DFT results

Ti5Co4Au (P4/mmm); r²SCAN with spin–orbit coupling; spin part of the magnetisation: 0.37 T
ordered Co3Ge0.5Si0.5 (#123); r²SCAN with spin–orbit coupling; spin part of the magnetisation: 1.29 T
Ti2NbCo3 (Imma); r²SCAN with spin–orbit coupling; spin part of the magnetisation: 0.53 T
Ni3RhPt12 (#123); r²SCAN with spin–orbit coupling; spin part of the magnetisation: 0.38 T
Fe (#194); r²SCAN with spin–orbit coupling; spin part of the magnetisation: 2.72 T; vs measured: Fe (Im-3m): saturation magnetisation 2.15 T (0.01% C)
KNi2S2 (I4/mmm); r²SCAN with spin–orbit coupling; spin part of the magnetisation: 0.36 T
Co3RhPt12 (#123); r²SCAN with spin–orbit coupling; spin part of the magnetisation: 0.56 T
Ba2Cu2RhO6 (#12); r²SCAN with spin–orbit coupling; spin part of the magnetisation: 0.22 T
Nb5W4Mn (#123); r²SCAN with spin–orbit coupling; spin part of the magnetisation: 0.07 T
V2Fe21B6 (Fm-3m); r²SCAN with spin–orbit coupling; spin part of the magnetisation: 1.77 T
CrNi14Pt (#123); r²SCAN with spin–orbit coupling; spin part of the magnetisation: 0.90 T
Ba4Fe2PtO10 (#64); r²SCAN with spin–orbit coupling; spin part of the magnetisation: 0.37 T
MnFe6Ga6 (#71); r²SCAN with spin–orbit coupling; spin part of the magnetisation: 1.11 T
Nb3Co8Al (P3m1); r²SCAN with spin–orbit coupling; spin part of the magnetisation: 1.03 T
Fe2Pd8Te (C2/m); r²SCAN with spin–orbit coupling; spin part of the magnetisation: 0.58 T
Hf2MnNi9 (#123); r²SCAN with spin–orbit coupling; spin part of the magnetisation: 0.45 T